DFT results

* FeOF (Pnma): r2SCAN+U average atomic basin volume of iron from Bader analysis 7.8 Å3, average atomic basin volume of oxygen from Bader analysis 14.3 Å3, average atomic basin volume of fluorine from Bader analysis 14.0 Å3
* Ta4InC2S (P-6m2): DFT-r2SCAN average atomic basin volume of tantalum from Bader analysis 13.3 Å3, average atomic basin volume of indium from Bader analysis 22.9 Å3, average atomic basin volume of carbon from Bader analysis 11.3 Å3, average atomic basin volume of sulfur from Bader analysis 17.9 Å3
* A15 AuTa3: DFT-r2SCAN average atomic basin volume of tantalum from Bader analysis 16.2 Å3, average atomic basin volume of gold from Bader analysis 22.1 Å3
* La2GeTe (R-3m): r2SCAN+rVV10 average atomic basin volume of lanthanum from Bader analysis 24.4 Å3, average atomic basin volume of germanium from Bader analysis 37.9 Å3, average atomic basin volume of tellurium from Bader analysis 43.6 Å3
* AuIrS2 (P63/mmc): DFT-r2SCAN average atomic basin volume of gold from Bader analysis 26.4 Å3, average atomic basin volume of iridium from Bader analysis 15.7 Å3, average atomic basin volume of sulfur from Bader analysis 17.4 Å3
* Zn3Au4 (I4/mmm): DFT-r2SCAN average atomic basin volume of gold from Bader analysis 19.6 Å3, average atomic basin volume of zinc from Bader analysis 11.8 Å3
* Mn4CoCuS8 (F-43m): DFT-r2SCAN average atomic basin volume of copper from Bader analysis 13.3 Å3, average atomic basin volume of cobalt from Bader analysis 12.7 Å3, average atomic basin volume of manganese from Bader analysis 9.7 Å3, average atomic basin volume of sulfur from Bader analysis 22.2 Å3
* Zn5Rh6Y (Immm): DFT-r2SCAN average atomic basin volume of yttrium from Bader analysis 12.3 Å3, average atomic basin volume of rhodium from Bader analysis 17.2 Å3, average atomic basin volume of zinc from Bader analysis 11.2 Å3
* Mg3CaBa2 (P4/mmm): DFT-r2SCAN average atomic basin volume of barium from Bader analysis 36.2 Å3, average atomic basin volume of calcium from Bader analysis 19.2 Å3, average atomic basin volume of magnesium from Bader analysis 45.8 Å3
* YLa3 (C2/m): DFT-r2SCAN average atomic basin volume of lanthanum from Bader analysis 37.4 Å3, average atomic basin volume of yttrium from Bader analysis 33.4 Å3
* AuHf4C2 (Cmcm): DFT-r2SCAN average atomic basin volume of hafnium from Bader analysis 13.8 Å3, average atomic basin volume of gold from Bader analysis 27.5 Å3, average atomic basin volume of carbon from Bader analysis 15.0 Å3
* CrB-type MnB: DFT-r2SCAN average atomic basin volume of manganese from Bader analysis 8.9 Å3, average atomic basin volume of boron from Bader analysis 7.8 Å3
* CsRhF5 (Imma): DFT-r2SCAN average atomic basin volume of cesium from Bader analysis 33.8 Å3, average atomic basin volume of rhodium from Bader analysis 10.8 Å3, average atomic basin volume of fluorine from Bader analysis 15.7 Å3
* reppiaite (Mn5V2O12H4): r2SCAN+U average atomic basin volume of manganese from Bader analysis 9.8 Å3, average atomic basin volume of vanadium from Bader analysis 7.6 Å3, average atomic basin volume of oxygen from Bader analysis 14.3 Å3, average atomic basin volume of hydrogen from Bader analysis 2.0 Å3
* SnInAu3 (Pmmn): DFT-r2SCAN average atomic basin volume of gold from Bader analysis 22.6 Å3, average atomic basin volume of indium from Bader analysis 18.7 Å3, average atomic basin volume of tin from Bader analysis 19.9 Å3
* Ni4Hf3Sb2As2 (I-42m): DFT-r2SCAN average atomic basin volume of hafnium from Bader analysis 14.0 Å3, average atomic basin volume of nickel from Bader analysis 15.3 Å3, average atomic basin volume of antimony from Bader analysis 25.6 Å3, average atomic basin volume of arsenic from Bader analysis 24.3 Å3
* AlMg6O8 (Fm-3m): DFT-r2SCAN average atomic basin volume of magnesium from Bader analysis 4.5 Å3, average atomic basin volume of aluminum from Bader analysis 3.1 Å3, average atomic basin volume of oxygen from Bader analysis 14.5 Å3
* CaAg3In2 (Cmcm): DFT-r2SCAN average atomic basin volume of calcium from Bader analysis 16.1 Å3, average atomic basin volume of silver from Bader analysis 24.7 Å3, average atomic basin volume of indium from Bader analysis 24.0 Å3
* Zn2Rh2LaB (P4/mmm): DFT-r2SCAN average atomic basin volume of lanthanum from Bader analysis 21.8 Å3, average atomic basin volume of rhodium from Bader analysis 18.0 Å3, average atomic basin volume of zinc from Bader analysis 15.9 Å3, average atomic basin volume of boron from Bader analysis 8.7 Å3
* C12H18ClNO2 (P2_1): r2SCAN+rVV10 average atomic basin volume of carbon from Bader analysis 9.5 Å3, average atomic basin volume of hydrogen from Bader analysis 6.1 Å3, average atomic basin volume of oxygen from Bader analysis 16.1 Å3, average atomic basin volume of nitrogen from Bader analysis 12.7 Å3, average atomic basin volume of chlorine from Bader analysis 33.3 Å3
* MnC6H2O4N2·2H2O (P-1): r2SCAN+rVV10 average atomic basin volume of manganese from Bader analysis 10.5 Å3, average atomic basin volume of carbon from Bader analysis 7.3 Å3, average atomic basin volume of oxygen from Bader analysis 16.5 Å3, average atomic basin volume of nitrogen from Bader analysis 13.4 Å3, average atomic basin volume of hydrogen from Bader analysis 2.8 Å3
* Y2SiCl2 (P-3m1): r2SCAN+rVV10 average atomic basin volume of yttrium from Bader analysis 15.8 Å3, average atomic basin volume of silicon from Bader analysis 33.4 Å3, average atomic basin volume of chlorine from Bader analysis 32.3 Å3
* Al9Mn3Y2 (Cmcm): DFT-r2SCAN average atomic basin volume of yttrium from Bader analysis 15.8 Å3, average atomic basin volume of manganese from Bader analysis 21.5 Å3, average atomic basin volume of aluminum from Bader analysis 15.8 Å3
* Al3Zn3Ta2 (Pmmm): DFT-r2SCAN average atomic basin volume of tantalum from Bader analysis 19.8 Å3, average atomic basin volume of zinc from Bader analysis 15.4 Å3, average atomic basin volume of aluminum from Bader analysis 11.7 Å3